r2SCAN+rVV10 gives CaHgBr2 [R-3m] a conduction-band density-of-states effective mass of 2.5 m0, an effective density of states in the conduction band at 300 K of 9.9e+19 cm^-3, a ΔE to next CB of 0.01 eV, a hole effective mass mp* of 1.8 m0, a density of states effective mass of holes of 5.3 m0 and a valence band effective density of states Nv at 300 K of 3.1e+20 cm^-3.

r2SCAN+rVV10 predicts that the GeTeSe (102̄) surface [P2₁/m, No. 11] has an E_surf of 0.3 J/m².

r2SCAN+SOC gives AgCuCdSiSe₄ [I4̄, No. 82] (remark: The undoped crystal's own electrons and holes change the coefficient by 10 μV/K or more up to 10¹⁸ per cm³ at 600 K and up to 10¹⁹ at 900 K, and the second set's often at heavier doping and lower temperature too. Those values, of which some even have their sign reversed, hang on the gap, and on giving electrons and holes the same relaxation time. r2SCAN usually makes a gap too narrow. HSE06 gives these bands a gap of 1.32 eV) an undoped Seebeck coefficient at 600 K in the density-of-states scattering model of -503 uV/K and an undoped Seebeck coefficient at 900 K in the density-of-states scattering model of -313 uV/K.

r2SCAN gives the AgTaF₆ (001) surface [P4₂/mcm, No. 132] (top layer a half layer of Ag, then 2 F, from the bulk band edges) a conduction band minimum below the vacuum level of 3.4 eV.

r2SCAN predicts that CsKZnSn [P2₁/m, No. 11] has an average Bader charge of Cs of 0.67 e, an average Bader charge of K of 0.74 e, an average Bader charge of Zn of -0.22 e and an average Bader charge of Sn of -1.18 e.

r2SCAN predicts that PdAg2Au [P4/mmm] has an elastic tensor component C11 of 161 GPa, an elastic tensor component C12 of 123 GPa, an elastic tensor component C13 of 119 GPa, an elastic tensor component C33 of 161 GPa, an elastic tensor component C44 of 50.4 GPa and an elastic tensor component C66 of 50.9 GPa.

LDA gives AlIn2BNP3 [Cm] (remark: doubtful: it includes the strain energy of another functional's geometry) a formation energy referenced to the Cm phases of Al₃BNP₃ and In₃BNP₃ of -45.87 meV atom⁻¹.

r2SCAN+rVV10 predicts that HfGeS3 [Pnma] has a magnetization M of 0.0 μB per atom.

r2SCAN+rVV10 with HSE06 band edges predicts that a terbium-for-calcium substitution in BaCaMgAsP [Cmc2₁, No. 36] (remark: further charges may be stable; 4f levels left out) has an ε(+1/0) − Ev of 1.29 eV and an Ec − ε(+1/0) of 0.02 eV.

r2SCAN with HSE06 band edges gives an Yb₃Ge₅/diamond(100) stack (remark: this method failed its lab check) an Ec − EF at the interface of 4.34 eV and an EF − Ev at the interface of 0.96 eV.

r2SCAN gives Hf₂FeAu [P4/mmm, No. 123] a Hf 5d partial density of states at the Fermi level per eV per Hf atom of 0.65, a Fe 3d partial density of states at the Fermi level per eV per Fe atom of 0.44 and an Au 5d partial density of states at the Fermi level per eV per Au atom of 0.13.

r2SCAN+rVV10 gives Ce2NiSiI2 [P3m1] a calculated Eg (direct) of 0.25 eV and a calculated band gap with SOC of 0.09 eV.

r2SCAN+rVV10 predicts that CaFeB [P4/nmm] has a density of 3.37 g/cc, a formation energy with respect to competing phases of 88 meV atom⁻¹, a cohesive energy Ec of 4.62 eV atom⁻¹ and a N(EF) of 0.57 per eV per atom.

r2SCAN with HSE06 band edges gives antisite tin on the zinc sublattice in ilmenite-type ZnSnO₃ (defect formation energy minimized over growth conditions) (remark: further charges may be stable) a formation energy E_f of the defect with charge +2 for a Fermi level at the top of the valence band of -5.73 eV and a formation energy E_f of the defect with charge +1 for a Fermi level at the top of the valence band of -2.44 eV.

HSE06 gives a fluorine-for-selenium substitution in wurtzite-stannite Ag₂HgSnSe₄ (4b site (0.26, 0.16, 0.37)) an ε(+1/0) − Ev of 0.48 eV and an Ec − ε(+1/0) of 0.00 eV.

r2SCAN predicts that La₆CoPt₂ [P2₁/c, No. 14] has a hull distance of 46 meV atom⁻¹, a cohesive energy Ec of 5.00 eV atom⁻¹, a density of 7.78 g/cc and a formation enthalpy with spin-orbit coupling of -0.584 eV atom⁻¹.

r2SCAN+rVV10 predicts that Y₄In₃Te₈ [C2/m, No. 12] has a N(EF) of 0.47 per eV per atom.

HSE06 predicts that BaAl₂H₈ [P4/mnc, No. 128] has a calculated energy band gap of 3.4 eV.

HSE12 gives IrRu₃ [Pm3̄m, No. 221] a calculated energy band gap of 0.0 eV.

r2SCAN+U predicts that Ca2CoSbO6 [P21/c] has an elastic tensor component C46 of 20.4 GPa.

HSE06 gives Ba₂PdLi [R3m, No. 160] (cell parameters taken from Ba₂NiLi) a near-Fermi-level density of states (DOS, window half-width ≈ 0.2 eV) of 0.899 states/eV per atom and a Fermi-surface average of vF of 2.913 10⁵ m/s.

r2SCAN gives V₂ZnSn₂ [P3m1, No. 156] a ΔHf of -0.1 eV atom⁻¹.

r2SCAN predicts that La4CNF2 [P2/m] has a perceptual lightness L* of 56, a colour parameter a* of 12, a CIE b* of 13 and a CIELAB chroma of 18.

PBEsol gives CdZn₆O₇ [R3m, No. 160] a lowest Γ-point phonon frequency excluding acoustic modes (imaginary reported as negative) of 30.15 cm-1, a lattice thermal conductivity (κxx + κyy + κzz)/3 at 300 K of 14.11 W/(m K), a basal-plane (⊥ c) lattice thermal conductivity at T = 300 K of 17.14 W/(m K), a κph ∥ c at 300 K of 8.069 W/(m K) and an isotropic average of the lattice thermal conductivity tensor at 300 K in the absence of isotopic disorder of 15.09 W/(m K).